Calculated properties

compound	space group	system	theory	result
Al$_{3}$Ir$_{4}$Mn	I4/mmm, tetragonal	-	r2SCAN	magnetic moment 0.0 μB/atom
GaScO$_{3}$	C2/c, monoclinic	electrons	r2SCAN with spin–orbit coupling	thermopower S with 1e+18 carriers/cm³ at 300 K -414 uV/K; thermopower S with 1e+19 carriers/cm³ at 300 K -222 uV/K; thermopower S with 1e+20 carriers/cm³ at 300 K -76 uV/K; thermopower S with 1e+21 carriers/cm³ at 300 K -50 uV/K
GeSbTe3	R-3	(0001) surface, ending in 3 Te over Ge, from the bulk band edges	r2SCAN+rVV10	surface ionization potential (IP) 4.7 eV
InCd$_{2}$AgS$_{4}$	Cm, monoclinic	-	r2SCAN+rVV10	isochoric specific heat capacity (298 K) 0.321 J/(g K)
VTaP$_{4}$	Cm, monoclinic	-	r2SCAN	principal EFG component V$_{zz}$ at the Ta site -10.3 ×10²¹ V/m²; electric field gradient asymmetry η at the tantalum nucleus 0.84; magnitude of the Ta quadrupole coupling constant 786 MHz; highest ν$_{NQR}$(Ta) 156 MHz; principal EFG component V$_{zz}$ at the V site 3.26 ×10²¹ V/m²; electric field gradient asymmetry η at the vanadium nucleus 0.88
Ag$_{9}$CaSr$_{2}$	R$\bar{3}$m, rhombohedral	-	r2SCAN	Im ε$_{inter}$ at ħω = 0.5 eV 123; Im ε$_{inter}$ at ħω = 0.75 eV 70; Im ε$_{inter}$ at ħω = 1 eV 31; Im ε$_{inter}$ at ħω = 1.25 eV 20; Im ε$_{inter}$ at ħω = 1.5 eV 12; Im ε$_{inter}$ at ħω = 2 eV 5.7
scheelite-type CaSeO$_{4}$	-	lanthanum substituting for calcium	HSE06	transition level (+/−) above E$_{v}$ 4.39 eV; transition level (+/−) below E$_{c}$ 1.39 eV
RbBaSiO$_{4}$H	P2$_{1}$, monoclinic	-	r2SCAN	principal EFG component V$_{zz}$ at the Si site 4.02 ×10²¹ V/m²; electric field gradient asymmetry η at the silicon nucleus 0.29